With r²SCAN+rVV10, we obtain for ZnCl₂ in No. 33 an electron m* (∥ c) of 0.42 m_e, an effective mass of electrons along the crystallographic b axis of 0.45 m_e and an electron effective mass along a of 0.48 m_e.

Calculations on CaPaTaS₆ in No. 163 with r²SCAN+rVV10 yield a me* in the ab plane of 5.9 m_e and an electron m* (∥ c) of 6.5 m_e.

Calculations on SrBiGaO₅ in No. 15 with DFT (r2SCAN) yield an effective mass of electrons along the crystallographic b axis of 0.38 m_e, a conduction-band effective mass 10° off the bc-plane normal of 0.39 m_e and an electron mass 10° off the c-axis of 0.43 m_e.

Calculations on KCoO2 in I-42d with r²SCAN+U yield a me* in the ab plane of 2.3 m_e and an electron m* (∥ c) of 2.1 m_e.

Calculations on C₁₂H₁₀Br₂ in No. 15 with r²SCAN+rVV10 yield an effective mass of electrons along the crystallographic b axis of 4.3 m_e, a conduction-band effective mass 5° off the bc-plane normal of 4.6 m_e and an electron mass 5° off the c-axis of 8.3 m_e.

With DFT (r2SCAN), we obtain for La6Ge2VS14 in P3 a me* in the ab plane of 1.8 m_e and an electron m* (∥ c) of 0.72 m_e.

Calculations on Na₂Au₂P₂S₆ in No. 5 with DFT (r2SCAN) yield an effective mass of electrons along the crystallographic b axis of 0.22 m_e, an electron mass 2° off the c-axis of 0.43 m_e and a conduction-band effective mass 2° off the bc-plane normal of 2.3 m_e.

With r²SCAN+rVV10, we obtain for C11H12ClN3O in P-1 a conduction-band effective mass 8° off the bc-plane normal of 1.7 m_e and an electron mass 4° off the c-axis of 3.3 m_e.